Computed values

We ran HISS+SOC on an Ag_{Au} center in monoclinic AuCoS2 (P2/c) (substituted fraction x = 1/8) and found that its computed widest DOS gap near the Fermi level EF is 1.039 eV and its computed energy separation between the highest filled and lowest empty states is 1.039 eV.

We ran r2SCAN+rVV10 shifted to the HSE06 gap on monoclinic Cs3LaTe6Tm2 (C2/m) (remark: 4f levels left out) and found that its computed onset energy in excess of the band gap Eg is 0.75 eV, its photon energy at which the direct absorption coefficient reaches 10 μm⁻¹ is 2.90 eV, its α_dir(589 nm) is 0.00 per μm and its maximum theoretical PV efficiency for a 0.5-micrometer-thick absorber (direct absorption only) is 5.7 %.

When rhombohedral AgBr6Ca2Na (R3) is calculated with r2SCAN+D3(BJ)-ATM, the computed bandgap is 3.8 eV.

When tetragonal As2BaCu2 (P4/mmm) (in the unit cell of BaPd2As2) is calculated with DFT-r2SCAN, the lowest Γ-point phonon frequency excluding acoustic modes (imaginary reported as negative) is 63.19 cm^-1.

When a H_{i} center in tetragonal O5S2Tb2Ti2 (I4/mmm) (growth conditions giving the lowest defect formation energy) is calculated with r2SCAN with HSE06 band edges, the E_form (EF at midgap) is 1.05 eV.

When monoclinic As2IrMgSe6 (P21) is calculated with r2SCAN+rVV10, the heat of formation is -0.4 eV atom⁻¹.

When trigonal N2NbTa (P-3m1) is calculated with revTPSS, the mean density of states in a window of roughly ±0.4 eV centred on EF is 0.267 states/eV per atom.

We ran DFT-r2SCAN on LiBaInF6 (P-31c) and found that its energy above the hull (EAH) is 42 meV atom⁻¹, its cohesion energy is 4.61 eV atom⁻¹ and its D_calc is 4.34 g/cm3.